## CH<sub>3</sub>NH<sub>3</sub>SnBr<sub>3</sub> in Pm
r2SCAN with spin-orbit coupling results
Rashba parameter at the conduction band minimum (r2SCAN): 1.47 eV Å
α<sub>R</sub> (VBM, r2SCAN): 0.92 eV Å
valley splitting at the valence band maximum (r2SCAN): 0.000 meV